Calculated properties

When claudetite (As2O3) is calculated with r2SCAN+rVV10, the m_h* (DOS) is 4.8 m_e, the valence band effective density of states N_v at 300 K is 2.7e+20 cm⁻³ and the E(VB) − E(VB−1) is 0.00 eV.